At the r2SCAN meta-GGA level, Na$_{2}$Sc(CO$_{3}$)(PO$_{4}$) (P2$_{1}$/m) shows a calculated minimum direct band gap of 5.05 eV.
At the r2SCAN meta-GGA level, Sc2RhPt5 (Pbam) shows a CIE L* of 80, an a* of -3, a CIELAB b* of -3 and a chroma C* of 5.